According to r2SCAN, the NbBO<sub>4</sub> (101) surface (#141) (BO-terminated, with O beneath) has an empty surface states below conduction bottom of 0.23 eV and a tensile surface stress averaged over directions of 3.4 N/m.
At the r2SCAN level, the alpha-Al<sub>4</sub>SiC<sub>4</sub> (11-20) surface (Al<sub>4</sub>SiC<sub>4</sub>-terminated, with Al<sub>4</sub>SiC<sub>4</sub> beneath) shows an empty surface states below conduction bottom of 0.19 eV and a tensile surface stress averaged over directions of 1.2 N/m.
According to r2SCAN, the MgGaF<sub>5</sub> (010) surface (#20) (terminated by 2 F, with Mg beneath) has an empty surface states below conduction bottom of 0.22 eV and a tensile surface stress averaged over directions of -1.3 N/m.
At the r2SCAN level, the Ca<sub>2</sub>Cu<sub>3</sub>O<sub>5</sub> (100) surface (#65) (Ca<sub>2</sub>Cu<sub>3</sub>O<sub>5</sub>-terminated, with Ca<sub>2</sub>Cu<sub>3</sub>O<sub>5</sub> beneath) shows an empty surface states below conduction bottom of 0.21 eV and a tensile surface stress averaged over directions of 2.6 N/m.